Computed values

MACE-MPA-0 (machine-learned potential) predicts that Sn2SiGeO8 (Cmmm, No. 65) has a unit cell volume of 255.5 Å³, a number of atoms in the cell of 24 and a volume per atom of 10.65 Å³.
r²SCAN+rVV10 predicts that AlPS4 (P21/c, No. 14) has a unit cell volume (24 atoms) of 555.1 Å³.
PBEsol gives Pt a unit cell volume of 59.89 Å³ and a number of atoms in the cell of 4.
r2SCAN predicts that SnPb3O4 (I4mm, No. 107) has a unit cell volume of 325.0 Å³ and a number of formula units Z of 2.